DFT results

Within hybrid DFT (HSE06), NiAs-type VTe (space group P6_3/mmc) is found to have a HSE06 mean altermagnetic band splitting of 0.134 eV.